r2SCAN+rVV10 predicts that C$_{18}$H$_{10}$Br$_2$N$_2$O$_4$ in P2$_1$/c, #14 has an abs(C$_Q$) for Br of 582 MHz and a Br NQR frequency ν$_{NQR}$ (highest line) of 292 MHz.
r2SCAN meta-GGA predicts that K$_4$PbPu$_3$O$_{12}$ in Im-3m, #229 has an effective density of states in the valence band at 300 K of 3.5e+19 cm⁻³, an energy separation to the next valence band of the same spin of 0.25 eV and a magnitude of the VBM offset between spin channels of 0.65 eV.